{"compound": "YBi3Ru4O14", "space_group": "R-3m", "method": "r2SCAN", "mean Bader basin volume (Y) [Å³]": 12.4, "mean Bader basin volume (Bi) [Å³]": 16.5, "mean Bader basin volume (Ru) [Å³]": 11.1, "mean Bader basin volume (O) [Å³]": 11.9}
{"compound": "NiAl2O4", "space_group": "Cm", "method": "r2SCAN+U", "mean Bader basin volume (Ni) [Å³]": 8.7, "mean Bader basin volume (Al) [Å³]": 3.4, "mean Bader basin volume (O) [Å³]": 12.5}
{"compound": "Zn3BeO4 (zinc beryllium oxide)", "space_group": "I-42m, #121", "method": "r2SCAN", "mean Bader basin volume (Zn) [Å³]": 10.1, "mean Bader basin volume (Be) [Å³]": 1.4, "mean Bader basin volume (O) [Å³]": 12.7}
{"compound": "C12H24B2F8Na5NdO21", "space_group": "R32, #155", "method": "r2SCAN+rVV10", "mean Bader basin volume (Na) [Å³]": 8.1, "mean Bader basin volume (Nd) [Å³]": 15.0, "mean Bader basin volume (H) [Å³]": 4.2, "mean Bader basin volume (B) [Å³]": 1.0, "mean Bader basin volume (C) [Å³]": 6.4, "mean Bader basin volume (O) [Å³]": 16.2}
{"compound": "TcAl4", "space_group": "Cm", "method": "r2SCAN", "mean Bader basin volume (Tc) [Å³]": 34.6, "mean Bader basin volume (Al) [Å³]": 10.3}
{"compound": "Cu-Au-Zn-Al compound CuAu2ZnAl", "space_group": "P2_1/m, #11", "method": "r2SCAN", "mean Bader basin volume (Cu) [Å³]": 12.1, "mean Bader basin volume (Au) [Å³]": 22.4, "mean Bader basin volume (Zn) [Å³]": 11.9, "mean Bader basin volume (Al) [Å³]": 7.0}
{"compound": "Sm-Mn-Sn compound Sm3Mn4Sn4", "space_group": "Immm, #71", "method": "r2SCAN", "mean Bader basin volume (Sm) [Å³]": 20.7, "mean Bader basin volume (Mn) [Å³]": 17.1, "mean Bader basin volume (Sn) [Å³]": 31.1}
{"compound": "Sr-Mg-Zn-In compound SrMgZnIn2", "space_group": "I-4m2, #119", "method": "r2SCAN", "mean Bader basin volume (Sr) [Å³]": 21.6, "mean Bader basin volume (Mg) [Å³]": 8.5, "mean Bader basin volume (Zn) [Å³]": 24.3, "mean Bader basin volume (In) [Å³]": 37.8}